DFT results

A neutral vacancy on the Hf sublattice (VHf) in orthorhombic HfSnS3 (Pnma) (Hf-rich conditions) was studied in r2SCAN+rVV10, where its change in total magnetic moment equals 0.0 μ_B. A neutral vacancy on the C sublattice (VC) in monoclinic C14H20Br3IN2 (C2/c) (Wyckoff site 8f, x = 0.19, y = 0.31, z = 0.07, C-rich chemical potential) was studied in r2SCAN+rVV10, where its change in total magnetic moment equals 0.0 μ_B. Within r²SCAN, a neutral vacancy on the Hg sublattice (VHg) in orthorhombic HgZn2S3 (Fdd2) (Hg-rich conditions) is found to have a change in total magnetic moment of 0.0 μ_B. A neutral vacancy on the Cd sublattice (VCd) in rhombohedral ordered Cd0.8Zn0.2S (R3m) (3a site (0, 0, 0.4), Cd-rich conditions) was studied in r²SCAN, where its change in total magnetic moment equals 0.0 μ_B.